First-principles data

Formula & Space group & Case & Theory & Result \\
\hline
V$_{3}$O$_{7}$(OH) & P2$_{1}$/m & - & HSE & calculated minimum vertical gap between the valence and conduction bands 3.56 eV; calculated band gap with SOC 3.38 eV \\
Sc$_{2}$ZrCu$_{3}$ & P4/mmm & - & HSEsol & electronic DOS in a window of about ±0.2 eV centered on the Fermi energy 0.615 states/eV per atom \\
BiIn$_{4}$SnSe$_{8}$ & R3m & - & r²SCAN+rVV10 & calculated band gap with SOC 0.00 eV \\
CaAuSi2 & P21/m & - & r²SCAN & mean Bader atomic volume of calcium 13.6 Å^3; mean Bader atomic volume of gold 25.5 Å^3; mean Bader atomic volume of silicon 19.6 Å^3 \\
La$_{2}$Pd$_{4}$GaGe$_{3}$ & P$\bar{4}$m2 & - & r²SCAN & PDOS(E$_{F}$) of lanthanum 5d orbitals per eV per atom of La 0.83; PDOS(E$_{F}$) of lanthanum 4f orbitals per eV per atom of La 0.085; PDOS(E$_{F}$) of palladium 4d orbitals per eV per atom of Pd 0.30; PDOS(E$_{F}$) of gallium 4s orbitals per eV per atom of Ga 0.041; PDOS(E$_{F}$) of gallium 4p orbitals per eV per atom of Ga 0.53; PDOS(E$_{F}$) of germanium 4s orbitals per eV per atom of Ge 0.033 \\
GaAsO$_{4}$(110) surface & C222$_{1}$ & 15.0 Å slab & MACE-MPA-0+D3(BJ) (machine-learned potential) & surface energy per unit area 0.84 J m⁻² \\
Ru2FeGa & Fm-3m & - & r²SCAN & bulk modulus 236 GPa \\
Hf3NiSb7 & Pnma & (001) surface, ending in Sb over HfNiSb, Sb and Sb & r²SCAN & isotropic surface stress f (tensile positive) 0.2 N/m \\
MnPdAl$_{2}$ & P4/mmm & - & r²SCAN & ratio of absorption cross-section to particle volume for a small sphere suspended in water at wavelengths of 400 to 700 nm 19 μm²/μm³; ratio of absorption cross-section to particle volume for a small sphere suspended in water at wavelengths of 700 to 1350 nm 8.5 μm²/μm³ \\
InGaSTe & P$\bar{3}$m1 & - & rVV10 & enthalpy of formation -0.38 eV per atom \\
Sn$_{6}$SiC & P3m1 & +0.75% isotropic strain within the (0001) plane & BEEF-vdW & electronic DOS in a window of about ±0.2 eV centered on the Fermi energy 0.304 states/eV per atom; strain-induced change in total energy 0.758 meV atom⁻¹; mean biaxial stress (tension positive) 0.595 GPa \\
Ca$_{3}$HfTa$_{3}$N$_{8}$ & R$\bar{3}$m & - & r²SCAN & DOS at the Fermi level 0.15 per eV per atom \\